Calculated properties

r2SCAN+U gives double perovskite La2ZnMnO6 (remark: without LO-TO splitting) a top optical phonon of 676 cm⁻¹.
DFT (r2SCAN) predicts that Zr4Ir2N (space group Fd-3m, no. 227) has a wavelength (dip in reflectance) of 430 nm and a reflectance (dip in reflectance) of 43 %.
r2SCAN with spin–orbit coupling predicts that n-type carriers in PbAs2O6 (space group P-31m, no. 162) has a Seebeck coefficient at 900 K (doping 1e+18 per cm³) of -513 μV/K, a Seebeck coefficient at 900 K (doping 1e+19 per cm³) of -318 μV/K and a Seebeck coefficient at 900 K (doping 1e+20 per cm³) of -142 μV/K.
DFT (r2SCAN) predicts that Ca2MgPd3Ge4 (space group P-4m2, no. 115) has a volume of 19.4 Å³ per atom.
r2SCAN+rVV10 gives In2GaTe4 (space group I-42m, no. 121) a field gradient Vzz (In) of 3.26 ×10²¹ V/m², a field gradient's asymmetry (In) of 0.00, a quadrupole coupling size (In) of 60.8 MHz, a highest NQR line (In) of 10.1 MHz, a field gradient Vzz (Ga) of 5.15 ×10²¹ V/m² and a field gradient's asymmetry (Ga) of 0.00.
hybrid DFT (HSE06) predicts that HoY2Ag3S6 (space group C2/m, no. 12) (remark: 4f levels left out) has a calculated least direct gap of 3.09 eV.
r2SCAN+rVV10 with HSE06 band edges gives magnesium on the gallium site in MgGa2Se2S2 (space group R-3m, no. 166) a transition level above valence band (+1/0) of 0.53 eV, a transition level below conduction band (+1/0) of 1.85 eV, a transition level above valence band (0/-1) of 0.62 eV and a transition level below conduction band (0/-1) of 1.76 eV.
DFT (r2SCAN) gives Sr2Pt3InGe4 (space group P-4m2, no. 115) an interband ε2 (3 eV) of 8.6 and an interband ε2 (5 eV) of 7.4.